DFT results

copper(II) oxide (P4₂/mmc)
functional: PBEsol
unit-cell volume: 42.84 Å³
number of atoms in the cell: 4

double perovskite Ba₂MgMoO₆
functional: r2SCAN+U
volume of the conventional unit cell (40 atoms): 531.2 Å³

Fe₂Co₃Pd₃ (P4mm)
functional: PBEsol
cell volume V (8 atoms): 98.66 Å³

RaAuSeF (P4/nmm)
functional: HSE06
unit cell volume (8 atoms): 188.3 Å³

gallium(III) phosphide
functional: PBE
unit cell volume (8 atoms): 166.7 Å³

h-BN (P63/mmc)
functional: GFN1-xTB (tight binding)
unit cell volume (Z = 2): 36.76 Å³
volume per atom: 9.189 Å³

zinc dichloride (Pnnm)
functional: LDA
unit-cell volume: 114.8 Å³
number of atoms in the cell: 6
volume per atom: 19.13 Å³

CaSnTe₂ (P4/mmm)
functional: r2SCAN
volume of the unit cell (Z = 1): 130.8 Å³

Sc₄In₂AlN₇ (R3m)
functional: r2SCAN
unit cell volume (hexagonal axes, 42 atoms): 474.5 Å³
volume per atom: 11.30 Å³

DyNiB₄ (Pbam)
functional: r2SCAN
cell volume V (24 atoms): 229.7 Å³

TaNb5In2 (I4/mmm)
functional: r2SCAN
cell volume (16 atoms): 301.3 Å³

CsAu₂As (Cmcm)
functional: r2SCAN+rVV10
conventional cell volume: 511.8 Å³
number of atoms in the cell: 16
volume per atom: 31.99 Å³

4H-elemental silver (P6₃/mmc)
functional: PBEsol
conventional cell volume: 66.75 Å³
number of atoms in the cell: 4

Zr₂CN (R3̄m)
functional: PET-OMat-S (machine-learned potential)
unit cell volume (hexagonal axes, Z = 3): 151.4 Å³

Rb₃CdF₆ (P2₁/c)
functional: r2SCAN
unit-cell volume (20 atoms): 401.4 Å³
volume per atom: 20.07 Å³

AgHg₂InS₄ (I4̄2m)
functional: r2SCAN+SOC
cell volume V: 402.6 Å³
number of atoms in the cell: 16
volume per atom: 25.16 Å³

TaMoIr₁₀ (C2/m)
functional: r2SCAN+rVV10
unit cell volume: 345.4 Å³
number of atoms in the cell: 24

Pb₄Cd₂Se₅Te (P3̄m1)
functional: PBEsol
conventional cell volume: 324.4 Å³
number of formula units Z: 1

Sr₂CrTcO₆ (P4/mmm)
functional: r2SCAN
cell volume V: 118.0 Å³
number of formula units Z: 1

Gd₂CuP₂ (P6₃/mmc)
functional: r2SCAN
cell volume V: 199.7 Å³
number of formula units Z: 2
volume per atom: 19.97 Å³

Y4PtAg (F-43m)
functional: r2SCAN
unit cell volume (Z = 16): 2500 Å³

strontium orthosilicate (I4/mmm)
functional: rigid-ion Morse (force field)
volume of the unit cell (14 atoms): 174.8 Å³

pyrochlore lanthanum hafnium oxide
functional: r2SCAN+D3(BJ)
conventional cell volume: 1242 Å³
number of formula units Z: 8

Au₃In₂Sn₂ (C2/m)
functional: r2SCAN
unit cell volume: 334.5 Å³
number of atoms in the cell: 14
volume per atom: 23.89 Å³